First-principles data

β-tungsten, ε_biax = +0.75% in the (001) plane
functional: r²SCAN
density of states within about 0.2 eV of the Fermi level: 0.290 states/eV per atom
energy relative to the unstrained cell: 4.018 meV/atom
mean in-plane stress, positive in tension: 5.186 GPa

MgTiRuIr in F-43m, -2% biaxial strain in the (111) plane
functional: r2SCAN+rVV10
density of states within about 0.2 eV of the Fermi level: 0.636 states/eV per atom
mean Fermi velocity: 4.768 10⁵ m/s
energy relative to the unstrained cell: 12.64 meV/atom
mean in-plane stress, positive in tension: -7.148 GPa

In5Ba in P6/mmm, hexagonal
functional: r²SCAN
density of states within about 0.2 eV of the Fermi level: 0.486 states/eV per atom
Drude plasma energy (mean over directions): 5.528 eV
Drude plasma energy (in the basal plane): 6.341 eV
Drude plasma energy (along c): 3.358 eV
resistivity times mean free path, ρλ (mean over directions): 13.85 10⁻¹⁶ Ω m²
resistivity times mean free path, ρλ (in the basal plane): 10.97 10⁻¹⁶ Ω m²

Ta3B2 in P4/mbm, tetragonal
functional: rev-vdW-DF2
density of states within about 0.2 eV of the Fermi level: 0.264 states/eV per atom

Fe4Pt3 in R3, rhombohedral
functional: AM05
density of states within about 0.2 eV of the Fermi level: 0.814 states/eV per atom
spin polarisation near the Fermi level: -50.16 %
largest spin moment on one atom: 2.822 μB

Ga2Au2Y in I4/mmm, tetragonal
functional: LDA
density of states within about 0.2 eV of the Fermi level: 0.451 states/eV per atom

(100) orthorhombic ruthenium diboride surface, 10.0 Å thick film
functional: GGA-PBEsol
density of states within about 0.2 eV of the Fermi level: 0.282 states/eV per atom

RhCoAs2 in P2_1/m, monoclinic
functional: OFR2
density of states within about 0.2 eV of the Fermi level: 0.622 states/eV per atom

NbCoSi in P4/nmm
functional: HSE06
density of states within about 0.2 eV of the Fermi level: 0.327 states/eV per atom
shear modulus (Hill average): 139.7 GPa
Young's modulus (Hill average): 350.2 GPa
elastic constant C11: 391.8 GPa
elastic constant C12: 161.9 GPa
elastic constant C13: 146.2 GPa

PbPd2Mn in Fm-3m, cubic
functional: optB86b-vdW
density of states within about 0.2 eV of the Fermi level: 0.520 states/eV per atom
mean Fermi velocity: 5.896 10⁵ m/s
spin polarisation near the Fermi level: -9.24 %
largest spin moment on one atom: 3.905 μB

1T-platinum diselenide in P-3m1, trigonal
functional: rev-vdW-DF2
density of states within about 0.2 eV of the Fermi level: 0.280 states/eV per atom
mean Fermi velocity: 4.310 10⁵ m/s
energy relative to the P21/c structure: -137.0 meV/atom

IrV in I4_1/amd, tetragonal
functional: LDA
density of states within about 0.2 eV of the Fermi level: 1.005 states/eV per atom
mean Fermi velocity: 3.339 10⁵ m/s

ordered SrSn0.75Si0.25 in Pmm2, orthorhombic
functional: LDA
density of states within about 0.2 eV of the Fermi level: 0.421 states/eV per atom

ordered PtNiGe1.5Si0.5 in Pm, monoclinic
functional: r²SCAN
density of states within about 0.2 eV of the Fermi level: 0.339 states/eV per atom

AlPd2Y in P6_3/mmc, hexagonal, +3.38% [11-20]/[1-100] shear strain
functional: WC
density of states within about 0.2 eV of the Fermi level: 0.566 states/eV per atom

(110) Pt5Co3 surface in P4/mmm, tetragonal, 7.6 Å thick film
functional: HSE06
remark: doubtful: the cells may be in different spin or electronic states, so their differences needn't come from the stated change
density of states within about 0.2 eV of the Fermi level: 0.298 states/eV per atom
spin polarisation near the Fermi level: -10.58 %
largest spin moment on one atom: 2.558 μB